First-principles data

| Compound | Symmetry | Functional | Result |
|---|---|---|---|
| K3Al2(PO4)3 | #33 | r2SCAN+rVV10 | conventional cell volume 1210 Å³; number of formula units Z 4 |
| Hf2NiSi2 | #12 | GGA-PBEsol | unit cell volume (20 atoms) 305.2 Å³ |